Task: estimate the DFT-r2SCAN result for IrO₃ [No. 227].
Answer: volumetric mass density 6.34 g/cc, formation energy ΔE_cp relative to the most competing phases 191 meV per atom, cohesion energy 4.44 eV atom⁻¹ and total DOS at the Fermi energy 0.73 per eV per atom